Simulation summary

| Crystal | Symmetry | Theory | Result |
|---|---|---|---|
| tetragonal Mg₄SnO₅ | I4, tetragonal | SOGGA | conventional cell volume (Z = 2) 228.0 Å³; volume per atom 11.40 Å³ |
| InAlSbAs | P3m1 | PBEsol | cell volume V 114.4 Å³; number of atoms in the cell 4; volume per atom 28.59 Å³ |
| orthorhombic Ba₂HfTiRh₂As₄ | C222, orthorhombic | r²SCAN+SOC | volume of the conventional unit cell 458.2 Å³; number of atoms in the cell 20; volume per atom 22.91 Å³ |
| Ag2ZrWS6 | R3 | MACE-MPA-0 (machine-learned potential) | unit cell volume (hexagonal axes) 619.9 Å³; number of formula units Z 3 |
| orthorhombic GaAlB₂N₄ | Amm2, orthorhombic | OFR2 | cell volume V 132.8 Å³; number of formula units Z 2; volume per atom 8.303 Å³ |
| cubic La₃ScN | Pm3̄m, cubic | PET-MAD-S 1.6 (machine-learned potential) | volume of the unit cell 135.6 Å³; number of atoms in the cell 5 |
| orthorhombic Ir₂Rh₄Al₃Sn₃ | Pmmm, orthorhombic | PBEsol | unit-cell volume (12 atoms) 180.5 Å³ |
| monoclinic CdZnSnGeN₄ | Pc, monoclinic | r²SCAN+rVV10 | volume of the conventional unit cell 211.0 Å³; number of formula units Z 2; volume per atom 13.19 Å³ |
| Mn5FeCo6 | Cmmm | r²SCAN | unit cell volume (24 atoms) 275.0 Å³ |
| rhombohedral DyZrN₂ | R3̄m, rhombohedral | r²SCAN | volume of the conventional unit cell (hexagonal axes, 12 atoms) 157.3 Å³ |
| orthorhombic V₃Ru₅ | Pbam, orthorhombic | PBEsol | unit cell volume 211.9 Å³; number of atoms in the cell 16 |
| HgCd3Te4 | Amm2 | CHGNet 0.3.0 (machine-learned potential) | unit-cell volume 586.6 Å³; number of formula units Z 2 |
| Al2GaPAs2 | Imm2 | PET-OMat-S (machine-learned potential) | unit-cell volume 271.8 Å³; number of formula units Z 2; volume per atom 22.65 Å³ |
| InGa3Al4Sb4As4 | P1 | r²SCAN | cell volume V (16 atoms) 426.0 Å³ |
| TaPb7S2 | P-6m2 | r²SCAN+rVV10 | cell volume V (10 atoms) 267.7 Å³; volume per atom 26.77 Å³ |
| Ti2C | R-3m | PBE | unit cell volume (hexagonal axes) 119.2 Å³; number of formula units Z 3 |